{"formula": "CrMnSi2 (chromium manganese silicide)", "sg": "P2_1", "case": "(1 0 2) surface", "xc": "r²SCAN", "work function [eV]": 4.38}
{"formula": "Ti3WIr2", "sg": "P4/mmm", "case": "(101) surface, 8.8 Å film", "xc": "rev-vdW-DF2", "work function [eV]": 4.27}
{"formula": "intermetallic Zr2Tc", "sg": "Cmcm", "case": "(0 1 1) surface", "xc": "r²SCAN", "work function [eV]": 3.47}
{"formula": "Ti2TaZn6", "sg": "P6/mmm", "case": "(10-10) surface, 18.9 Å film", "xc": "HSE", "work function [eV]": 4.59}
{"formula": "intermetallic Ni3Pt", "sg": "P6_3/mmc", "case": "(10-11) surface", "xc": "r²SCAN", "work function [eV]": 4.62}
{"formula": "Ca4RuN4 (calcium ruthenium nitride)", "sg": "P-1", "case": "(1 0 0) surface", "xc": "r²SCAN", "work function [eV]": 2.47}
{"formula": "TaNb2O6 (tantalum niobium oxide)", "sg": "P4_2/mnm", "case": "(1 1 0) surface", "xc": "r²SCAN", "work function [eV]": 4.15}
{"formula": "TiFe2Pt", "sg": "P4/mmm", "case": "(100) surface, ending in FePt over TiFe", "xc": "r²SCAN", "work function [eV]": 4.47}
{"formula": "Y3Co4B4N3", "sg": "I4/mmm", "case": "(1 0 1) surface, terminated by a half-occupied layer of Y over Co, B, N and Y", "xc": "r²SCAN", "work function [eV]": 3.29}
{"formula": "intermetallic Ca2Pd3In", "sg": "R-3m", "case": "(0001) surface, terminated by a half-occupied layer of In over Ca", "xc": "r²SCAN", "work function [eV]": 3.08}
{"formula": "Cu2CdGeTe2Se2", "sg": "Fmm2", "case": "(0 1 0) surface, terminated by Te over 2 Cu", "xc": "r²SCAN+rVV10", "work function [eV]": 5.37}
{"formula": "intermetallic La4PtAu3", "sg": "Pmm2", "case": "(0 1 1) surface, terminated by a half-occupied layer of Au over Au and La", "xc": "r²SCAN", "work function [eV]": 3.40}
{"formula": "MoFe3Al6Si2", "sg": "P4/nmm", "case": "(001) surface", "xc": "r²SCAN", "work function [eV]": 3.45}
{"formula": "Pd8Ge (palladium germanide)", "sg": "I4/mmm", "case": "(1 0 0) surface, terminated by Pd2Ge over 3 Pd", "xc": "r²SCAN", "work function [eV]": 4.72}
{"formula": "full-Heusler Ni2MnAl", "case": "(1 1 1) surface, terminated by Mn over Ni", "xc": "r²SCAN", "work function [eV]": 3.75}
{"formula": "GeSiTe3", "sg": "P-31m", "case": "(0001) surface", "xc": "r²SCAN", "work function [eV]": 5.12}
{"formula": "intermetallic Pd2AuBi", "case": "(110)-oriented film, ~9 Å thick, outermost Au replaced by Pt", "xc": "r²SCAN", "work function [eV]": 4.70}
{"formula": "Sc5P4S", "sg": "I4/m", "case": "(3 1 0) surface", "xc": "r²SCAN", "work function [eV]": 3.78}
{"formula": "D022 NbPd3", "sg": "I4/mmm", "case": "(1 0 1) surface, terminated by Pd over Nb", "xc": "r²SCAN", "work function [eV]": 4.49}
{"formula": "intermetallic Mg2PdCd2", "sg": "I4/mmm", "case": "(1 0 5) surface", "xc": "r²SCAN", "work function [eV]": 4.03}
{"formula": "intermetallic Ta8Ag", "sg": "I4/mmm", "case": "(1 0 0) surface, film thickness 9.6 Å", "xc": "HSE", "work function [eV]": 3.88}
{"formula": "Li4Ba3Bi4", "sg": "Immm", "case": "(121) surface, ending in Li over Bi", "xc": "r²SCAN+rVV10", "work function [eV]": 3.57}
{"formula": "Hf5Te4 (hafnium telluride)", "sg": "I4/m", "case": "(1 0 1) surface, film thickness 10.5 Å", "xc": "GGA-PBEsol", "work function [eV]": 3.71}
{"formula": "ZnMnScS4 (zinc manganese scandium sulfide)", "sg": "Imma", "case": "(1 0 1) surface, terminated by a half-occupied layer of S over Zn", "xc": "r²SCAN", "work function [eV]": 6.27}